crystal & space group & method & volume of the conventional unit cell (hexagonal axes) [Å³] & number of formula units Z \\
\hline
InGaN$_{2}$ & R$\bar{3}$m & TPSS & 134.7 & 3 \\